Computed values

PBEsol gives the sodium silver bromide Na2AgBr3 (space group I4/mmm) a cell volume V (12 atoms) of 296.0 Å³ and a volume per atom of 24.67 Å³.

PBEsol gives the barium aluminum telluride BaAl2Te4 (space group Cccm) a cell volume V (28 atoms) of 955.6 Å³.